DFT results

Within r2SCAN+U, the (11-1) facet of CoVO4 (space group P2/c, monoclinic) is found to have an anion-site hydrogen adsorption energy ΔE_ads of -1.99 eV.